Calculated properties

Calculations on In3AsS3 (P21/m) with DFT-HSE06 yield a volume of the unit cell of 324.9 Å³ and a number of formula units Z of 2.
Calculations on InGa3SbP3 (R3m) with MACE-MPA-0 (machine-learned potential) yield a volume of the unit cell (hexagonal axes, 24 atoms) of 585.6 Å³ and a volume per atom of 24.40 Å³.